Computed values

Sr3MgTa2O9 (P-3m1), (01-12) surface by r²SCAN => E_surf 1.2 J/m2
LiTlThCl6 (P-31c) by r2SCAN+rVV10 => energy separation between the two highest valence bands 0.44 eV
BaF6InMo (#147) by r2SCAN+U => ΔE to next VB (same spin) 0.21 eV
C8H6CrSe4 (#2) by r2SCAN+rVV10 => electron effective mass 1.49 m_0
BiRbTe2 (#166), at T = 300 K by r2SCAN+rVV10 => median mean free path (MFP) of heat-conducting phonons 9.4 nm, median speed of heat-carrying phonons 1.4 km/s, median relaxation time of heat-carrying phonons 7.0 ps
Al2N3Y (#36), at T = 600 K by r²SCAN => wavenumber below which vibrational modes carry 50% of the heat current 78 cm^-1, wavenumber below which vibrational modes carry 90% of the heat current 388 cm^-1
delafossite CoO2Pd (#166), at a pressure of 7.5 GPa by SevenNet-l3i5 (machine-learned potential) => cell volume per atom 11 A^3/atom
In5Bi3 (I4/mcm), (211) surface by r2SCAN+rVV10 => E_surf 0.5 J/m2
Ho4O12Zr3 (#2) by r2SCAN+rVV10 => cell volume per atom 13 A^3/atom
MoZr2Se3Te3 (Cm) by BEEF-vdW (remark: not the ground state) => cell volume per atom 29 A^3/atom
ordered TiGe0.25Si0.75 (#11), species: O2 by r²SCAN => −ΔE_rxn for O2 uptake 9.10 eV per molecule, relative mass taken up as O2 in the first step 1.8 %
Ce2O9Sr6 (#63) by r²SCAN => shear modulus G 33 GPa, Young's modulus 90 GPa
AlH5Li2 (#63) by r²SCAN => principal EFG component V_zz at the Li site 0.054 ×10²¹ V/m², lithium electric field gradient (EFG) asymmetry parameter 0.05, Li quadrupolar coupling magnitude 0.052 MHz, Li NQR frequency ν_NQR (highest line) 0.026 MHz, principal EFG component V_zz at the Al site 2.34 ×10²¹ V/m², aluminum electric field gradient (EFG) asymmetry parameter 0.34
SrMg2Ag4Al (R-3m) by r²SCAN (remark: metallic, and in good metals electrons carry most of the heat) => B/G ratio 2.35, longitudinal speed of sound 3.74 km/s, shear sound velocity 1.95 km/s, average acoustic velocity 2.18 km/s, Debye temperature T_D 233 K, κ_ph,min 0.55 W/mK
Ag3Ba3Mg8 (#71) by r²SCAN => ε_2 at 0.5 eV excluding the intraband (Drude) term 88, ε_2 at 0.75 eV excluding the intraband (Drude) term 52, ε_2 at 1 eV excluding the intraband (Drude) term 37, ε_2 at 1.25 eV excluding the intraband (Drude) term 29, ε_2 at 1.5 eV excluding the intraband (Drude) term 18, ε_2 at 2 eV excluding the intraband (Drude) term 9.0
hexagonal Ga2S3 (P61), Ga vacancy, site 6a at 0.01 0.33 0 by HSE => (+3/+2) thermodynamic transition level above the valence band edge 0.01 eV, (+3/+2) thermodynamic transition level below the conduction band edge 2.92 eV, (+2/+1) thermodynamic transition level above the valence band edge 0.51 eV, (+2/+1) thermodynamic transition level below the conduction band edge 2.41 eV, (+1/−1) thermodynamic transition level above the valence band edge 0.82 eV, (+1/−1) thermodynamic transition level below the conduction band edge 2.10 eV